DFT results

- non-crystalline Si₀.₆₈Al₀.₃₂O₀.₄₃₉N₀.₉₃₄: r2SCAN+rVV10 (remark: a learned potential made the glass) density 2.925 g/cm³, Young's modulus 196.775 GPa, mean coordination of the cations 4.075, mean bond length 1.764 Å, formation energy -1.684 eV/atom
- I-43m Ca4Al6O13(100) on Fd-3m Si(100): r2SCAN+rVV10 with HSE06 band edges valence offset (film less substrate) -3.86 eV, conduction offset (film less substrate) 0.617 eV
- tetragonal Ca₂AuZn₇ [P4̄m2]: DFT (r2SCAN) mean Bader basin volume (Ca) 14.5 Å³, mean Bader basin volume (Au) 26.2 Å³, mean Bader basin volume (Zn) 18.9 Å³
- orthorhombic W₃Mo [Cmcm]: DFT (r2SCAN) bulk modulus 309 GPa
- tetragonal TaV₄Sb₄ [I4/m]: DFT (r2SCAN) shear modulus 46.9 GPa, Young's modulus 109 GPa, Poisson ratio 0.16, density 8.06 g/cm³, hydrostatic bulk modulus 53.7 GPa, universal anisotropy index 1.3
- YPtSb [F-43m], interstitial H, in the growth that favours it most: r2SCAN with HSE06 band edges formation energy with Fermi level in mid gap 1.60 eV
- Fe₅CoNi₄, film, in (110) orientation,, about 8 Å thick ({310} on the underlying tetragonal axes): v2-sregTM net moment 1.8 μB per atom
- orthorhombic KNa₂Sn₂Br₇ [Imm2]: r2SCAN+rVV10 shifted to the HSE06 gap refractive index at 589 nm (along a) 2.64, refractive index at 589 nm (along b) 2.34, refractive index at 589 nm (along c) 2.55
- tetragonal TiIrGa₅ [P4/mmm], 193Ir Mössbauer spectrum: DFT (r2SCAN) isomer shift against Ir metal (Ir) -0.17 mm/s
- monoclinic NaCuCl₄ [P2₁/c]: r2SCAN+rVV10 electron mass (at 7° from the normal to the bc plane) 1.6 m_e, electron mass (along b) 2.3 m_e, electron mass (at 7° from c) 8.7 m_e
- Nb3AlB8 [P6/mmm]: DFT (r2SCAN) share of the positive part of the expansion at 300 K that modes with a negative Grüneisen parameter cancel, by r2SCAN 0.00 %, mean linear thermal expansion at 300 K in the full quasi-harmonic approximation by r2SCAN 7.0 10⁻⁶/K
- hexagonal Y₃Au₂Ag₃ [P6̄2m], +3% uniaxial strain along [11-20]: DFT (PBEsol) volume 22 Å³ per atom
- tetragonal SrCuF₄ [I4/mcm], at 300 K: DFT (r2SCAN) lattice thermal conductivity 3.7 W/(m K), isotopically pure lattice thermal conductivity 3.7 W/(m K), lattice thermal conductivity in 100 nm grains 2.7 W/(m K), lattice thermal diffusivity 1.4 mm²/s, isochoric heat capacity 2.55 MJ/(m³ K), heat capacity weighted anharmonic linewidth percent of frequency 3.9
- monoclinic In₆NP₃As₂ [Pm], substitutional lead on the indium site (Pb_{In}) (site 2 of 6), 1 in 12: r2SCAN+rVV10 substitution energy 1.2 eV
- M-GdNbO₄: DFT (r2SCAN) mean phonon frequency (Gd) 135 cm-1, mean phonon frequency (Nb) 264 cm-1, mean phonon frequency (O) 433 cm-1
- CoPd2Pt6 [P-6m2]: DFT (r2SCAN) states at Fermi level with spin-orbit coupling 1.18 per eV per atom
- orthorhombic UH₂Te [Pmmn]: r2SCAN shifted to the HSE06 gap calculated onset above band gap 0.15 eV, onset of direct absorption at 10 per μm 1.43 eV, direct absorption at 589 nm 16 per μm, efficiency of an ideal solar cell 0.5 μm thick by direct absorption 28.4 %
- VMo2S4 [C2/c]: DFT (r2SCAN) elastic constant (C46) 11.2 GPa
- trigonal InHfNbO₆ [P3̄1c]: DFT (r2SCAN) gap slope with pressure 12.7 meV/GPa, calculated gap slope with log volume -2.13 eV, calculated least direct gap slope with log volume -2.95 eV, hydrostatic bulk modulus 167 GPa
- cubic Cd₄Al₆MoO₁₆ [I4̄3m], substitutional indium on the cadmium site (In_{Cd}), in the growth that favours it most: r2SCAN with HSE06 band edges formation energy with Fermi level at valence band top (charge +1) -2.46 eV, formation energy with Fermi level at valence band top (charge 0) 1.47 eV, formation energy with Fermi level at valence band top (charge -1) 5.85 eV
- rhombohedral CaCo₂Zn [R3m]: DFT (r2SCAN) colour CIELAB (L*) 76, colour CIELAB (a*) -2, colour CIELAB (b*) 0.00, colour CIELAB (C*) 2
- monoclinic Ca₄SnSe₅ [C2/m], holes: r2SCAN with spin–orbit coupling Seebeck coefficient at 300 K (doping 1e+18 per cm³) 610 μV/K, Seebeck coefficient at 300 K (doping 1e+19 per cm³) 412 μV/K, Seebeck coefficient at 300 K (doping 1e+20 per cm³) 221 μV/K, Seebeck coefficient at 300 K (doping 1e+21 per cm³) 74 μV/K
- wurtzite GaN [P63mc], B on Ga's site next to Be on Ga's site: hybrid DFT (HSE06) binding energy (positive if they attract) (B_Ga(0) + Be_Ga(0) → B_Ga–Be_Ga(0)) 0.47 eV, binding energy (positive if they attract) (B_Ga(0) + Be_Ga(-1) → B_Ga–Be_Ga(-1)) -0.06 eV
- trigonal InGeSbO₆ [P321], partner: Ag(001): DFT (r2SCAN) work of adhesion to Ag(001) by r2SCAN 0.80 J/m², wetting ratio with Ag(001) by r2SCAN 0.40, energy of the interface with Ag(001) by r2SCAN 1.78 J/m²
- tetragonal Ca₄Ag₃Bi₈ [P4̄m2]: r2SCAN+rVV10 absorption of a small sphere in water (400 to 700 nm) 27 μm²/μm³, absorption of a small sphere in water (700 to 1350 nm) 3.6 μm²/μm³
- La4RuAg3 [Pmm2]: DFT (PBEsol) energy of formation -0.2 eV per atom
- perovskite LaLuO₃(001) on a cubic ScNiSb(110) substrate: r2SCAN+rVV10 with HSE06 band edges valence offset (film less substrate) -3.00 eV, conduction offset (film less substrate) 3.19 eV
- Pd6Ag2P [Fm-3m]: DFT (r2SCAN) energy of formation -0.3 eV per atom
- rhombohedral BaIn₂P₂ [R3̄m]: r2SCAN+rVV10 shifted to the HSE06 gap calculated onset above band gap 0.30 eV, onset of direct absorption at 10 per μm 2.04 eV, direct absorption at 589 nm 11 per μm, efficiency of an ideal solar cell 0.5 μm thick by direct absorption 18.8 %
- orthorhombic InAl₂As₃(100) slab [Cmc2₁], 12.3 Å film: hybrid DFT (HSE06) surface ionization energy 5.8 eV
- Y2Ga2Ge [C2/m]: DFT (r2SCAN) electrons per atom (filled shells, Y 4d) 2.1, band centre from the Fermi level (filled shells, Y 4d) -2.03 eV, electrons per atom (filled shells, Ga 4s) 1.1, band centre from the Fermi level (filled shells, Ga 4s) -6.82 eV, electrons per atom (filled shells, Ga 4p) 2.3, band centre from the Fermi level (filled shells, Ga 4p) -2.82 eV
- monoclinic SrLaC₄ [P2/c]: DFT (r2SCAN) width of the clear window above the lowest plasmon 0.44 eV, width of the hyperbolic range of photon energy 0.00 eV, chroma C* 35, lightness L* 34, redness a* 35, yellowness b* -2